orthorhombic silicon monotelluride [Cmc21], scheme: MBD-FI, parts: layers by HSE06+MBD-FI (on r2SCAN+rVV10's structures) -> exfoliation energy in HSE06+MBD-FI 16.2 meV/Å²